Simulation summary

MnCoB2 (space group Pmn21, no. 31) was studied in r2SCAN+SOC, where its Co orbital moment for magnetization along the c axis equals 0.025 μ_B.

cubic Laves phase NbCo2 was studied in r2SCAN+SOC, where its Co orbital magnetic moment (spin quantization axis along a) equals 0.075 μ_B.

Within r2SCAN+SOC, LuMn2 (space group Cmcm, no. 63) is found to have a m_orb(Lu) for M ∥ b of -0.005 μ_B.

CoCrS2 (space group P-4m2, no. 115) was studied in r2SCAN+SOC, where its Co orbital magnetic moment (spin quantization axis along a) equals 0.071 μ_B.